Computed values

With HSE06 hybrid DFT, we obtain for BaAuSeF (Cmme) a volume of the unit cell of 382.6 Å³, a number of formula units Z of 4 and a volume per atom of 23.91 Å³. Calculations on Mn₃AsO₇ (R3m) with PBE+U yield a volume of the unit cell (hexagonal axes) of 424.1 Å³, a number of atoms in the cell of 33 and a volume per atom of 12.85 Å³. Calculations on InPd₂La (Fm-3m) with DFT (PBE) yield a volume of the conventional unit cell of 348.2 Å³ and a number of formula units Z of 4. Calculations on Ga₅PAs₂Sb₂ (Imm2) with HSE06 hybrid DFT yield a conventional cell volume of 493.6 Å³ and a number of formula units Z of 2. Calculations on Au₂MgGeS₄ (I-4) with PBEsol+D3(BJ) yield a volume of the unit cell of 335.0 Å³ and a number of formula units Z of 2. Calculations on CuMnSc₂Si₄ (Amm2) with SevenNet-l3i5 (machine-learned potential) yield a unit cell volume (Z = 2) of 233.8 Å³. With PBE+D3(BJ), we obtain for ZnS (P3m1) a cell volume of 51.87 Å³, a number of atoms in the cell of 2 and a volume per atom of 25.94 Å³. Calculations on rock salt VC (Fm-3m) with DFT (PBE) yield a volume of the unit cell (8 atoms) of 71.67 Å³ and a volume per atom of 8.959 Å³. Calculations on SrCa2Ir (Cmcm) with PET-MAD-S 1.6 (machine-learned potential) yield a unit cell volume (16 atoms) of 496.1 Å³ and a volume per atom of 31.01 Å³. Calculations on WSb₂S (C2/m) with DFT (PBEsol) yield a conventional cell volume of 372.6 Å³ and a number of formula units Z of 4. Calculations on ZnCdTe₂ (P-4m2) with MS2 yield a volume of the conventional unit cell of 123.6 Å³ and a number of formula units Z of 1. With DFT (PBEsol), we obtain for Ga2AlInN2As2 (Pm) a unit cell volume of 136.5 Å³ and a number of formula units Z of 1. With DFT (PBE), we obtain for NbP (I41md) a cell volume (8 atoms) of 128.6 Å³. Calculations on B1 NbC with r2SCAN meta-GGA yield a volume of the unit cell of 91.60 Å³ and a number of atoms in the cell of 8. With MACE-MPA-0 (machine-learned potential), we obtain for GaCo₂Y₂ (Immm) a cell volume V of 183.7 Å³, a number of atoms in the cell of 10 and a volume per atom of 18.37 Å³. With r2SCAN meta-GGA, we obtain for Pt₂Co₃Si₁₀ (I4/mmm) a cell volume V (30 atoms) of 411.9 Å³. With r2SCAN+U, we obtain for BiNiReO6 (P312) a unit cell volume (9 atoms) of 113.5 Å³. With PET-OMat-S (machine-learned potential), we obtain for WGeSi (Cmcm) a volume of the conventional unit cell (12 atoms) of 174.3 Å³. With r2SCAN+rVV10, we obtain for Bi₂PrRb₃Se₆ (C2/m) a conventional cell volume (24 atoms) of 768.5 Å³. With SG4, we obtain for Re4CrSi3 (I4/mcm) a volume of the unit cell (32 atoms) of 416.6 Å³. With r2SCAN meta-GGA, we obtain for Fe₂ScGeC (Cmcm) a unit cell volume of 255.0 Å³ and a number of atoms in the cell of 20. With r2SCAN+rVV10, we obtain for LaSCl (R-3m) a conventional cell volume (hexagonal axes) of 516.2 Å³ and a number of formula units Z of 6. With HSE06 hybrid DFT, we obtain for Hg₅CdTe₆ (P31m) a unit-cell volume of 423.2 Å³, a number of formula units Z of 1 and a volume per atom of 35.27 Å³. With PET-OMat-S (machine-learned potential), we obtain for MgPdO3 (R-3) a cell volume (hexagonal axes) of 325.4 Å³, a number of formula units Z of 6 and a volume per atom of 10.85 Å³.